Crystal, Space group, Theory, Result
K2Y2H7, R-3m, PBE, conventional cell volume (hexagonal axes) 510.5 Å³; number of atoms in the cell 33
HfRhP, P-62m, revTPSS, cell volume V 133.0 Å³; number of atoms in the cell 9